| crystal | space group | functional | result |
|---|---|---|---|
| C14H13N3O | P21 | r2SCAN+rVV10 | unit cell volume 576.6 Å³; number of atoms in the cell 62; volume per atom 9.300 Å³ |
| Co2MoSi3Ti2 | Cmcm | PBE | cell volume (32 atoms) 428.7 Å³ |
| Sr3MnO5 | P4/mmm | r2SCAN+U | unit-cell volume 124.7 Å³; number of formula units Z 1 |
| Cu3Ni2 | I4/mmm | PBEsol | volume of the unit cell (10 atoms) 108.9 Å³ |
| Ba2CoCuN2 | Pmmm | r2SCAN | volume of the unit cell (Z = 1) 115.5 Å³; volume per atom 19.24 Å³ |
| GaVZn2 | P4/mmm | PET-OMat-S (machine-learned potential) | volume of the unit cell (4 atoms) 56.84 Å³; volume per atom 14.21 Å³ |
| USb2O6 | C2/m | r2SCAN+rVV10 | conventional cell volume (Z = 2) 264.1 Å³ |
| CrO5ScSr2 | Ima2 | PBE+U | unit cell volume 537.1 Å³; number of atoms in the cell 36 |
| AlGaIn2Se6 | P1 | HSE06 | cell volume 277.3 Å³; number of formula units Z 1; volume per atom 27.73 Å³ |
| AgSbZn | P4/nmm | HSE06 | unit-cell volume 124.8 Å³; number of formula units Z 2 |
| BaF4Pb | R-3m | LDA | unit-cell volume (hexagonal axes) 314.4 Å³; number of formula units Z 3 |
| BaCaGe2O6 | P4/mmm | MACE-MPA-0 (machine-learned potential) | volume of the conventional unit cell 117.3 Å³; number of atoms in the cell 10 |
| C7Ge4Sn | P3m1 | LDA | unit cell volume 132.1 Å³; number of atoms in the cell 12 |
| LaNS2Sc2 | P-3m1 | mBEEF | unit-cell volume 105.4 Å³; number of formula units Z 1 |
| lithium hexafluoroaurate | R-3 | r2SCAN | unit cell volume (hexagonal axes) 291.4 Å³; number of atoms in the cell 24 |
| AlCuIrNb | F-43m | PBEsol | volume of the unit cell (Z = 4) 230.9 Å³ |